Q: What does hybrid DFT (HSE06) give for HfInZnZr [I4/mmm]?
A: The conventional cell volume is 320.0 Å³, the number of atoms in the cell is 16 and the volume per atom is 20.00 Å³.

Task: estimate the r2SCAN+rVV10 result for RhBi6 [R-3m].
Answer: cell volume (hexagonal axes, 21 atoms) 656.7 Å³

Task: estimate the DFT (PBEsol) result for Hf2LuN8Sc5 [Immm].
Answer: unit-cell volume 365.3 Å³, number of atoms in the cell 32 and volume per atom 11.41 Å³

Task: estimate the rev-vdW-DF2 result for Pt2SSe5Zr [P3m1].
Answer: volume of the unit cell 196.2 Å³, number of formula units Z 1 and volume per atom 21.80 Å³

Task: estimate the DFT (r2SCAN) result for Cu4Hf3Si4 [Immm].
Answer: cell volume (Z = 2) 318.6 Å³

Q: What does DFT (PBE) give for C2GeRe6Si [P4/mmm]?
A: The volume of the unit cell is 133.8 Å³ and the number of atoms in the cell is 10.

Task: estimate the r2SCAN+D3(BJ) result for S2SeSnTe3Ti2 [P1].
Answer: volume of the unit cell (Z = 1) 232.4 Å³

Task: estimate the DFT (PBEsol) result for In2AlAs3 [P3m1].
Answer: cell volume V (6 atoms) 158.1 Å³

Q: What does DFT (r2SCAN) give for H3Li2Pd3 [I4/mmm]?
A: The unit cell volume is 156.6 Å³ and the number of formula units Z is 2.

Q: What does DFT (PBEsol) give for N5NbZr4 [Immm]?
A: The volume of the conventional unit cell is 230.6 Å³ and the number of formula units Z is 2.

Q: What does DFT (r2SCAN) give for LaScGe [Pnma]?
A: The volume of the unit cell is 310.3 Å³ and the number of atoms in the cell is 12.

Task: estimate the DFT (r2SCAN) result for BaGe6 [Im-3m].
Answer: unit cell volume 355.2 Å³, number of formula units Z 2 and volume per atom 25.37 Å³

Q: What does HSEsol give for Ca15CrSb16Sr8 [Cm]?
A: The unit cell volume is 2799 Å³, the number of formula units Z is 2 and the volume per atom is 34.99 Å³.

Q: What does DFT (LDA) give for AlRuTi [P-62m]?
A: The conventional cell volume is 130.5 Å³ and the number of formula units Z is 3.

Task: estimate the r2SCAN+D4 result for Hg2Mg3S5 [R3m].
Answer: cell volume (hexagonal axes) 712.0 Å³, number of formula units Z 3 and volume per atom 23.73 Å³

Q: What does r2SCAN+U+rVV10 give for MnInO(AsO4) [C2/c]?
A: The unit cell volume (Z = 8) is 833.9 Å³.

Task: estimate the DFT (r2SCAN) result for Y3IrO6 [R-3].
Answer: volume of the unit cell (hexagonal axes, Z = 6) 809.4 Å³

Q: What does DFT (r2SCAN) give for GaHfSb [I4/mmm]?
A: The volume of the conventional unit cell is 250.4 Å³ and the number of atoms in the cell is 12.

Task: estimate the DFT (PBEsol) result for Sc2Co2Si [C2/c].
Answer: cell volume V (Z = 4) 294.4 Å³ and volume per atom 14.72 Å³

Task: estimate the PET-OMAD-S (machine-learned potential) result for IrSn2 [Fm-3m].
Answer: volume of the unit cell 254.5 Å³ and number of formula units Z 4

Task: estimate the DFT (PBE) result for hexagonal TeZn [P63mc].
Answer: cell volume 118.1 Å³ and number of formula units Z 2

Q: What does DFT (r2SCAN) give for KBaLaI6 [Fdd2]?
A: The volume of the unit cell is 4117 Å³, the number of formula units Z is 8 and the volume per atom is 57.18 Å³.

Q: What does DFT (PBEsol) give for K5AuAsP [P63mc]?
A: The unit-cell volume (16 atoms) is 520.5 Å³.

Q: What does DFT (r2SCAN) give for K2MgNiCu3F2 [P4/nmm]?
A: The cell volume is 283.5 Å³, the number of atoms in the cell is 18 and the volume per atom is 15.75 Å³.